CuIn2GeO6 (P-6m2) was studied in AM05, where its net moment equals 0.00 μB/formula unit. Within r2SCAN+rVV10, Cs2KIn4B4N4 (P-6m2) is found to have a magnetic moment of 0.00 μB/formula unit. Within DFT (r2SCAN), ZnTe (F-43m) is found to have a magnetic moment of 0.00 μB/formula unit. cubic perovskite BaPaO3 was studied in DFT (r2SCAN), where its net moment per formula unit equals 0.00 μB. Within DFT (r2SCAN), Co2VGe (Fm-3m) is found to have a total magnetic moment of 3.0 μB per formula unit. Cr3Ni2C (P4_132) was studied in DFT (r2SCAN), where its net moment equals 0.00 μB/formula unit. Mg2Ni2Sn (Immm) was studied in r2SCAN+rVV10, where its total spin moment equals 0.00 μB per formula unit. Fe3CoNi (R3m) was studied in DFT-PBEsol (remark: not the ground state), where its total magnetic moment equals 8.15 μB/formula unit. Within DFT (r2SCAN), TiGe2N4 (P2_1/m) is found to have a total spin moment of 0.00 μB/formula unit. Sc3AuBe3Si2 (Cmcm) was studied in DFT (r2SCAN), where its total spin moment equals 0.00 μB/formula unit. Within DFT (r2SCAN), CaTi2O2(AsO4)2 (Fdd2) is found to have a total magnetic moment of 0.00 μB/formula unit. Ti3CoB8 (P6/mmm) was studied in DFT-PBE, where its total spin moment per formula unit equals 0.00 μB. Within r2SCAN+rVV10, Ca2YAgHg2O6 (P2_1/m) is found to have a magnetic moment of 0.00 μB per formula unit. Zn2SnGeAs4 (I-4) was studied in r2SCAN+rVV10, where its net moment equals 0.00 μB/formula unit. Within r2SCAN+rVV10, Hg2Cd3SeS4 (I-4m2) is found to have a magnetic moment of 0.00 μB per formula unit. La3SiCl3 (Pm-3m) was studied in r2SCAN+rVV10, where its net magnetic moment equals 0.00 μB/formula unit.